{"compound": "Na₂₁Sr₂O(CN₂)₁₁(NH₂)", "space_group": "P1, No. 1", "method": "r2SCAN+rVV10", "ΔE_f [eV per atom]": -0.67}
{"compound": "CaLiBi", "space_group": "I4/mmm, No. 139", "method": "OFR2", "ΔE_f [eV per atom]": -0.74}